WRh2Co (space group Ama2)
functional: HSE06
density of states within about 0.4 eV of the Fermi level: 0.420 states/eV per atom
spin polarisation near the Fermi level: 14.12 %
largest spin moment on one atom: 1.983 μB

GaHgCdCuS₄ (space group I-4, No. 82)
functional: LMBJ
mean electron effective mass: 0.20 electron masses